crystal; space group; functional; result
Fe₂Zn₂C; #164; r2SCAN meta-GGA; "cell volume (5 atoms) 56.10 Å³; volume per atom 11.22 Å³"
monoclinic Nb₆C₅; -; HSE06 hybrid DFT; volume of the unit cell (Z = 2) 263.9 Å³